First-principles data

With PET-MAD-S 1.6 (machine-learned potential), we obtain for BeZnSe2 [Pmc21] a unit-cell volume (Z = 2) of 158.8 Å³.
With GFN1-xTB (tight binding), we obtain for trigonal Ge$_{5}$Sn$_{7}$ [P3m1] a unit-cell volume (Z = 1) of 355.6 Å³.
With EAM (force field), we obtain for trigonal NiAl$_{2}$ [P$\bar{3}$m1] (remark: doubtful: it relaxed to a cell whose proportions differ from the given one's by over 8%) a unit cell volume (3 atoms) of 44.54 Å³.
With r2SCAN, we obtain for LaPd6Sn [P4/mmm] a conventional cell volume of 138.2 Å³ and a number of formula units Z of 1.
Calculations on Nowotny–Juza LiMgAs with MS-PBEl yield a unit cell volume of 239.3 Å³ and a number of formula units Z of 4.
With AM05, we obtain for CaIrSn [P4/nmm] a unit cell volume (6 atoms) of 135.5 Å³.
Calculations on BaCu2CdO4 [I-42m] with PBEsol yield a volume of the conventional unit cell of 215.8 Å³ and a number of atoms in the cell of 16.
Calculations on orthorhombic BaMnN$_{3}$ [Cmcm] with PBEsol yield a conventional cell volume of 285.7 Å³, a number of formula units Z of 4 and a volume per atom of 14.28 Å³.
Calculations on orthorhombic ZrTe$_{2}$ [Cmc2$_{1}$] with rVV10 yield a unit-cell volume (Z = 4) of 383.3 Å³.
Calculations on rhombohedral HfNb$_{2}$TaC$_{4}$ [R3m] with PET-OMat-S (machine-learned potential) yield a conventional cell volume (hexagonal axes) of 279.0 Å³, a number of formula units Z of 3 and a volume per atom of 11.62 Å³.
Calculations on orthorhombic Y$_{2}$In$_{2}$AlN$_{5}$ [Imm2] with SevenNet-l3i5 (machine-learned potential) yield a unit-cell volume of 259.8 Å³ and a number of formula units Z of 2.
With LDA, we obtain for monoclinic Sc$_{2}$Se$_{3}$ [C2/c] a volume of the conventional unit cell (Z = 4) of 447.9 Å³.
Calculations on rhombohedral Ni$_{3}$Cd$_{2}$S$_{2}$ [R$\bar{3}$m] with r2SCAN yield a unit cell volume (hexagonal axes) of 338.3 Å³ and a number of formula units Z of 3.
With PET-MAD-S 1.6 (machine-learned potential), we obtain for rhombohedral CuInSn [R$\bar{3}$m] a unit cell volume (hexagonal axes) of 387.3 Å³ and a number of formula units Z of 6.
Calculations on rhombohedral TlAlPAs [R3m] with SevenNet-l3i5 (machine-learned potential) yield a volume of the conventional unit cell (hexagonal axes) of 623.3 Å³ and a number of atoms in the cell of 24.
With PBEsol, we obtain for Li3Nd3Te2O12 [Ia-3d] a cell volume V (160 atoms) of 1981 Å³.
Calculations on PbSiO3 [Pm-3m] with LDA yield a volume of the unit cell (5 atoms) of 49.53 Å³.
Calculations on La3Yb2Sb3As [P63/mcm] with r2SCAN yield a unit cell volume (Z = 2) of 544.1 Å³.
With r2SCAN, we obtain for cubic MgPdAuSn [F$\bar{4}$3m] a unit cell volume of 285.8 Å³ and a number of formula units Z of 4.
Calculations on trigonal Ca$_{2}$Si$_{3}$S [P$\bar{3}$m1] with r2SCAN yield a unit cell volume (Z = 6) of 798.8 Å³.
With r2SCAN, we obtain for monoclinic LiVO$_{2}$F$_{2}$ [P2$_{1}$/m] a conventional cell volume (12 atoms) of 131.0 Å³.
Calculations on Cu2HgSiS4 [I-42m] with HSE06 yield a unit cell volume of 312.2 Å³ and a number of atoms in the cell of 16.
With MACE-MPA-0 (machine-learned potential), we obtain for Ir2InGa [P4/mmm] a volume of the conventional unit cell of 62.54 Å³ and a number of formula units Z of 1.
Calculations on Fe3Pt5 [Ibam] with r2SCAN yield a unit cell volume (Z = 4) of 460.8 Å³.
With r2SCAN+rVV10, we obtain for tetragonal ordered BeSe$_{0.8}$S$_{0.2}$ [P$\bar{4}$m2] a unit cell volume of 659.6 Å³ and a number of atoms in the cell of 40.
With r2SCAN, we obtain for tetragonal BaCaH$_{2}$N$_{2}$ [I4$_{1}$md] a unit-cell volume (24 atoms) of 352.8 Å³ and a volume per atom of 14.70 Å³.
Calculations on orthorhombic CePtIn$_{4}$ [Cmcm] with r2SCAN yield a cell volume (24 atoms) of 571.4 Å³ and a volume per atom of 23.81 Å³.
Calculations on TaSiSb [P4/nmm] with r2SCAN yield a conventional cell volume (Z = 2) of 109.1 Å³.
With r2SCAN+U, we obtain for rhombohedral MnTiO$_{3}$ [R3c] a unit-cell volume (hexagonal axes, 30 atoms) of 323.4 Å³.
Calculations on monoclinic Ca$_{2}$TaMoO$_{6}$ [P2$_{1}$/c] with r2SCAN+U+rVV10 yield a unit cell volume (20 atoms) of 243.0 Å³.
With PBEsol, we obtain for orthorhombic NiSc [Cmcm] a unit-cell volume (Z = 4) of 127.3 Å³.
Calculations on hexagonal Ga$_{4}$PN$_{3}$ [P6$_{3}$mc] with PBEsol yield a cell volume V of 212.4 Å³ and a number of formula units Z of 2.